Calculated properties

SnAuYTe<sub>3</sub> [Pnma] by r2SCAN+rVV10 => per-atom electron population of the occupied Te(5s) states 1.8, Te 5s-band center vs. VBM (occupied states) -11.34 eV, per-atom electron population of the occupied Te(5p) states 4.5, Te 5p-band center vs. VBM (occupied states) -2.74 eV
V3Rh4Ge [P21] by r²SCAN => per-atom electron population of the occupied Ge(4p) states 3.0, band center ε_4p − E<sub>F</sub> of occupied Ge states -4.58 eV
Hf<sub>4</sub>BCS<sub>2</sub> [P2/m] by r²SCAN => per-atom electron population of the occupied S(3p) states 4.7, band center ε_3p − E<sub>F</sub> of occupied S states -5.41 eV
IrRhLaSi<sub>2</sub> [I-4m2] by r²SCAN => per-atom electron population of the occupied La(5d) states 2.2, band center ε_5d − E<sub>F</sub> of occupied La states -3.09 eV, per-atom electron population of the occupied La(4f) states 0.2, band center ε_4f − E<sub>F</sub> of occupied La states -2.36 eV, per-atom electron population of the occupied Rh(4d) states 8.3, band center ε_4d − E<sub>F</sub> of occupied Rh states -3.51 eV
TlSr [Pm-3m] by r²SCAN => per-atom electron population of the occupied Tl(6s) states 1.7, band center ε_6s − E<sub>F</sub> of occupied Tl states -6.50 eV, per-atom electron population of the occupied Tl(6p) states 2.6, band center ε_6p − E<sub>F</sub> of occupied Tl states -1.19 eV
Re<sub>2</sub>PuSr<sub>3</sub>N<sub>8</sub> [P-3m1] by r²SCAN => per-atom electron population of the occupied N(2p) states 4.1, N 2p-band center vs. VBM (occupied states) -3.00 eV
RbK(OH)Br [P21/m] by r2SCAN+rVV10 => per-atom electron population of the occupied H(1s) states 0.3, H 1s-band center vs. VBM (occupied states) -3.85 eV, per-atom electron population of the occupied Br(4p) states 5.8, Br 4p-band center vs. VBM (occupied states) -1.30 eV
RuIn<sub>2</sub>K<sub>2</sub>O<sub>6</sub> [C2/m] by r²SCAN => per-atom electron population of the occupied Ru(4d) states 5.8, Ru 4d-band center vs. VBM (occupied states) -3.56 eV, per-atom electron population of the occupied O(2p) states 5.0, O 2p-band center vs. VBM (occupied states) -3.68 eV
ZnKAsTe<sub>3</sub> [P2<sub>1</sub>/m] by r2SCAN+rVV10 => per-atom electron population of the occupied K(3p) states 6.0, K 3p-band center vs. VBM (occupied states) -14.06 eV, per-atom electron population of the occupied Zn(3d) states 10, Zn 3d-band center vs. VBM (occupied states) -6.76 eV, per-atom electron population of the occupied As(4s) states 1.9, As 4s-band center vs. VBM (occupied states) -10.11 eV
Ag2CrH2F8 [C2/m] by r2SCAN+U => per-atom electron population of the occupied F(2p) states 5.6, band center ε_2p − E<sub>F</sub> of occupied F states -4.00 eV
WMo2Te2Se4 [P3m1] by r2SCAN+rVV10 => per-atom electron population of the occupied W(5d) states 5.0, W 5d-band center vs. VBM (occupied states) -3.34 eV, per-atom electron population of the occupied Mo(4d) states 5.3, Mo 4d-band center vs. VBM (occupied states) -2.77 eV, per-atom electron population of the occupied Te(5s) states 1.8, Te 5s-band center vs. VBM (occupied states) -11.32 eV
Al<sub>3</sub>Ga<sub>4</sub>AgSr<sub>2</sub> [P-4m2] by r²SCAN => per-atom electron population of the occupied Ag(4d) states 9.7, band center ε_4d − E<sub>F</sub> of occupied Ag states -5.13 eV, per-atom electron population of the occupied Ga(4s) states 1.2, band center ε_4s − E<sub>F</sub> of occupied Ga states -6.49 eV, per-atom electron population of the occupied Ga(4p) states 2.5, band center ε_4p − E<sub>F</sub> of occupied Ga states -2.75 eV
Ca<sub>3</sub>SrBa [Cmcm] by r²SCAN => per-atom electron population of the occupied Ba(5p) states 6.0, band center ε_5p − E<sub>F</sub> of occupied Ba states -14.42 eV
Cd<sub>4</sub>ZrMg<sub>3</sub> [P4/mmm] by r²SCAN => per-atom electron population of the occupied Zr(4d) states 4.0, band center ε_4d − E<sub>F</sub> of occupied Zr states -1.63 eV, per-atom electron population of the occupied Cd(4d) states 10, band center ε_4d − E<sub>F</sub> of occupied Cd states -9.37 eV
C<sub>16</sub>H<sub>14</sub>IN<sub>5</sub> [P2<sub>1</sub>] by r2SCAN+rVV10 => per-atom electron population of the occupied C(2p) states 2.8, C 2p-band center vs. VBM (occupied states) -4.80 eV, per-atom electron population of the occupied H(1s) states 0.7, H 1s-band center vs. VBM (occupied states) -5.67 eV, per-atom electron population of the occupied N(2p) states 3.3, N 2p-band center vs. VBM (occupied states) -4.74 eV
YScCu2As4 [P4mm] by r²SCAN => per-atom electron population of the occupied Y(4d) states 2.2, per-atom electron population of the occupied Sc(3d) states 1.9, band center ε_3d − E<sub>F</sub> of occupied Sc states -2.45 eV, per-atom electron population of the occupied Cu(3d) states 9.7, band center ε_3d − E<sub>F</sub> of occupied Cu states -3.09 eV, per-atom electron population of the occupied As(4s) states 1.6